DFT results

| formula | case | functional | S (AMSET, p = 10¹⁹ cm⁻³, T = 900 K) [μV/K] |
|---|---|---|---|
| L21 Fe2TiSi | temperature: 900, bands: hse06, carriers: holes, doping: 19 | AMSET without the carriers' screening of phonons (r2SCAN's bands fitted to HSE06's, with spin-orbit coupling) | 472 |